First-principles data

crystal & space group & system & theory & remark & formation energy (E$_F$ = E$_g$/2) [eV] \\
\hline
HgTe & #154 & lithium dopant on a mercury site, in the growth limit that most favours this defect & r²SCAN+rVV10 with HSE06 band edges & further charges may be stable & 0.15 \\
MgTe$_2$O$_5$ & #60 & magnesium-on-tellurium antisite, in the growth limit that most favours this defect & r²SCAN with HSE06 band edges & further charges may be stable & 1.50 \\
Al$_4$GeO$_8$ & #12 & native germanium interstitial, in the growth limit that most favours this defect & r²SCAN with HSE06 band edges & further charges may be stable & 3.00 \\
CsCuS$_4$ & #19 & hydrogen interstitial, in the growth limit that most favours this defect & r²SCAN+rVV10 with HSE06 band edges & - & 0.92 \\
hexagonal antiperovskite Ba$_3$SbN & - & oxygen dopant on an antimony site, in the growth limit that most favours this defect & r²SCAN+rVV10 with HSE06 band edges & further charges may be stable & 2.04 \\
Ba3ZnPtO6 & R-3c & F on O's site, in the growth that favours it most & r²SCAN with HSE06 band edges & - & 1.89 \\
MgAs2 & I4122 & Se on As's site, in the growth that favours it most & r²SCAN with HSE06 band edges & - & 1.47 \\
BiInS$_3$ & #11 & erbium dopant on a bismuth site, in the growth limit that most favours this defect & r²SCAN+rVV10 with HSE06 band edges & further charges may be stable & 0.17 \\
orthorhombic LaInO$_3$ & #62 & native oxygen interstitial, in the growth limit that most favours this defect & r²SCAN with HSE06 band edges & - & 2.59 \\
Ba(OH)Br & #62 & bromine-site vacancy, in the growth limit that most favours this defect & r²SCAN with HSE06 band edges & - & 0.19 \\
ordered ZnSn$_{0.5}$Si$_{0.5}$P$_2$ & #82 & zinc-on-tin antisite, in the growth limit that most favours this defect & r²SCAN with HSE06 band edges & further charges may be stable & 0.53 \\
SrGa$_2$As$_2$O$_7$ & #155 & fluorine dopant on an oxygen site, Wyckoff site 3b, x = 0, y = 0, z = 0.5, growth conditions minimizing the defect formation energy & r²SCAN with HSE06 band edges & The perfect crystal gains by a distortion that a defect or a carrier set off in another calculation, so it is probably unstable at 0 K, and these numbers are for the undistorted form & 1.65 \\
orthorhombic ZnGeN$_2$ & - & germanium-site vacancy, in equilibrium with the host's decomposition products & r²SCAN with HSE06 band edges & further charges may be stable & 6.94 \\
AgAuIn$_2$O$_4$ & #187 & silver-site vacancy, in equilibrium with the host's decomposition products & r²SCAN with HSE06 band edges & - & 0.86 \\
Li$_3$HoSb$_2$ & #164 & holmium-site vacancy, in the growth limit that most favours this defect & r²SCAN with HSE06 band edges & further charges may be stable & 1.03 \\
Mg6Se5S & C2/m & V on Mg's site, site 4i at 0.26 0 0.75, in the growth that favours it most & r²SCAN with HSE06 band edges & - & 0.36 \\